crystal & system & theory & remark & RI & birefringence Δn & measured \\
\hline
rutile ZnF$_{2}$ & geometry optimized with r2SCAN & r²SCAN with independent particles and r²SCAN's gap, at 589 nm & - & 1.57 & 0.0275 & refractive index 1.497 (rutile, single crystal) \\
tetragonal SrWO$_{4}$ & - & revPBE & of the electrons alone, at long wavelengths & 1.82 & 0.00599 & refractive index 1.8765 (scheelite, single crystal, at 808 nm, in the basal plane, minimum deviation prism) \\